Mo5P3 (P6_3/m) by r²SCAN+rVV10 -> cell volume V 461.1 Å³, number of atoms in the cell 32
Mg6SeS5 (Pm) by r2SCAN -> cell volume V (Z = 1) 277.8 Å³